Calculated properties

With r2SCAN+rVV10, we obtain for RbZnP (No. 194) a total magnetic moment per atom of 0.00 Bohr magnetons per atom.